Simulation summary

Q: What does SevenNet-0+D3(BJ) (machine-learned potential) give for CdK$_2$GeSe$_4$ (space group I$\bar{4}$, No. 82)?
A: The minimum optical phonon frequency ω$_{min}$ at the Γ point (imaginary modes negative) is 33.76 cm^-1.

Task: estimate the r2SCAN with spin–orbit coupling result for PrZn3P3 (space group P63/mmc) (remark: The undoped crystal's own electrons and holes change the coefficient by 10 μV/K or more up to 10¹⁹ per cm³ at 300 K, up to 10²⁰ at 600 K and up to 10²⁰ at 900 K, and the second set's often at heavier doping and lower temperature too. Those values, of which some even have their sign reversed, hang on the gap, and on giving electrons and holes the same relaxation time. r2SCAN usually makes a gap too narrow. In the DFT code and without spin-orbit coupling, HSE06 gives these bands a gap of 0.46 eV).
Answer: σ$_a$/τ (undoped, 300 K) 0.21 ×10¹⁸ per Ω m s, σ$_a$/τ (undoped, 600 K) 2.2 ×10¹⁸ per Ω m s and σ$_a$/τ (undoped, 900 K) 6.2 ×10¹⁸ per Ω m s

Q: What does DFT-r2SCAN give for the Sc-Ag-Al compound Sc$_5$AgAl$_4$ (space group P4/mmm, No. 123)?
A: The imaginary part of the interband dielectric function at 0.5 eV is 39, the imaginary part of the interband dielectric function at 0.75 eV is 30, the imaginary part of the interband dielectric function at 1 eV is 27, the imaginary part of the interband dielectric function at 1.25 eV is 26, the imaginary part of the interband dielectric function at 1.5 eV is 31 and the imaginary part of the interband dielectric function at 2 eV is 25.

Task: estimate the r2SCAN+rVV10 result for Sn$_3$P$_2$Se$_6$ (space group P$\bar{3}$, No. 147).
Answer: principal EFG component V$_{zz}$ at the P site -7.80 ×10²¹ V/m², phosphorus electric field gradient (EFG) asymmetry parameter 0.00, principal EFG component V$_{zz}$ at the Se site 34.0 ×10²¹ V/m² and selenium electric field gradient (EFG) asymmetry parameter 0.27

Q: What does DFT-HSE06 give for Zn$_3$HgS$_4$ (zinc mercury sulfide) (space group Pmm2, No. 25)?
A: The density is 5.115 g/cm³, the average nearest-neighbor distance is 2.374 Å, the length of lattice vector a is 3.906 Å, the unit cell dimension b is 7.853 Å, the length of lattice vector c is 5.556 Å and the average Zn-site bond length (4 nearest neighbors) is 2.359 Å.

Task: estimate the PET-MAD-S 1.6 (machine-learned potential) result for SrSnTe$_2$ (strontium tin telluride) (space group R$\bar{3}$m, No. 166).
Answer: minimum optical phonon frequency ω$_{min}$ at the Γ point (imaginary modes negative) 54.46 cm^-1

Q: What does DFT-r2SCAN give for Hf4AlC2 (space group Cmcm)?
A: The compression modulus is 168 GPa.

Q: What does r2SCAN+rVV10 give for In$_2$TeSe (space group P$\bar{6}$m2, No. 187)?
A: The G-modulus is 14.5 GPa, the E is 36.4 GPa, the Poisson's coefficient ν is 0.26, the density is 5.58 g/cm³, the hydrostatic bulk modulus is 23.2 GPa and the universal elastic anisotropy (A$_U$) is 0.94.

Q: What does DFT-r2SCAN give for Li$_4$ZnSe$_3$ (lithium zinc selenide) (space group Cc, No. 9)?
A: The hole effective mass along [001] is 0.50 m₀ and the hole effective mass along b is 2.0 m₀.

Task: estimate the DFT-HSE06 result for Ca$_3$NbN$_3$ (calcium niobium nitride) (space group Cmcm, No. 63).
Answer: calculated energy gap 1.20 eV

Task: estimate the DFT-r2SCAN result for Al3GaN3P (space group P1).
Answer: atomic volume 12.7 Å³ per atom

Task: estimate the r2SCAN+rVV10 result for Cd$_2$Eu$_5$Sb$_5$F (space group Cmcm, No. 63).
Answer: electronic density of states at the Fermi level N(E$_F$) 0.33 per eV per atom

Task: estimate the DFT-r2SCAN result for the U-Co-Ga compound UCo$_2$Ga (space group P6$_3$/mmc, No. 194).
Answer: largest atom-resolved magnetic moment 1.73 Bohr magnetons, magnetisation μ$_{0M}$ 0.06 T and abs(P(E$_F$)) 52 %

Task: estimate the DFT-r2SCAN result for Hf2RhPd5 (space group Pbam).
Answer: Hf–Rh nearest-neighbor distance 2.73 Å, Hf–Pd nearest-neighbor distance 2.78 Å and shortest Pd–Pd distance 2.78 Å

Q: What does mBEEF give for Ge2Se3 (space group R-3m)?
A: The calculated energy gap is 0.00 eV.
When Ge2Se3 (amorphous) is measured, the optical gap is 1.8 eV.

Task: estimate the DFT-r2SCAN result for cobalt thiogallate (CoGa$_2$S$_4$) (space group I$\bar{4}$2m, No. 121) (T/K = 300).
Answer: cutoff frequency for 50% of the phonon heat transport 55 cm^-1 and cutoff frequency for 90% of the phonon heat transport 110 cm^-1

Task: estimate the DFT-r2SCAN result for the Pd-Pt-Ag compound Pd$_4$PtAg (space group Fddd, No. 70).
Answer: site-projected magnetic moment of Pt 0.41 Bohr magnetons

Task: estimate the DFT-r2SCAN result for the V-Ni-Pt compound VNi$_3$Pt (space group Cm, No. 8).
Answer: atomic volume 11.9 Å³ per atom

Task: estimate the DFT-r2SCAN result for LaAcH$_6$ (lanthanum actinium hydride) (space group R$\bar{3}$m, No. 166).
Answer: conduction-band density-of-states effective mass 1.4 m₀, effective DOS N$_c$ (T = 300 K) 4.3e+19 per cm³, energy offset of the second conduction band from the first 0.00 eV, hole effective mass 0.30 m₀, hole density-of-states effective mass 0.30 m₀ and effective density of states for holes at T = 300 K 4.1e+18 per cm³

Q: What does r2SCAN shifted to the HSE06 gap give for Li$_2$SrHgF$_8$ (lithium strontium mercury fluoride) (space group P$\bar{1}$, No. 2)?
A: The calculated absorption edge offset above E$_g$ is 0.01 eV and the ideal solar cell efficiency for a 0.5 μm thick absorber with direct absorption only is 29.6 %.

Task: estimate the DFT-HSE06 result for Eu$_{Si}$ in non-crystalline SiO$_2$ (remark: this method failed its lab check; a learned potential made the glass; HSE06 spreads holes too much in silica).
Answer: σ of ε(0/-1) − E$_{VBM}$ over sites 0.21 eV and σ of ε(-1/-2) − E$_{VBM}$ over sites 0.38 eV

Q: What does DFT-HSE06 give for the Hf-Rh-In compound Hf$_4$RhIn (space group P4/mmm, No. 123)?
A: The minimum optical phonon frequency ω$_{min}$ at the Γ point (imaginary modes negative) is 52.06 cm^-1.

Q: What does DFT-r2SCAN give for PdTi$_4$S$_8$ (palladium titanium sulfide) (space group F$\bar{4}$3m, No. 216)?
A: The reflectance at 450 nm is 29 %, the reflectance at 550 nm is 38 %, the reflectance at 633 nm is 36 % and the reflectance at 650 nm is 38 %.

Q: What does r2SCAN with spin–orbit coupling give for n-type conduction in Hg$_2$ZnSe$_3$ (mercury zinc selenide) (space group Cc, No. 9) (remark: The undoped crystal's own electrons and holes change the coefficient by 10 μV/K or more up to 10¹⁸ per cm³ at 600 K and up to 10¹⁹ at 900 K, and the second set's often at heavier doping and lower temperature too. Those values hang on the gap, and on giving electrons and holes the same relaxation time. r2SCAN usually makes a gap too narrow. HSE06 gives these bands a gap of 0.47 eV)?
A: The absolute Seebeck coefficient S(T = 900 K) at doping level N = 1e+18 cm⁻³ is -76 μV K⁻¹ and the absolute Seebeck coefficient S(T = 900 K) at doping level N = 1e+19 cm⁻³ is -94 μV K⁻¹.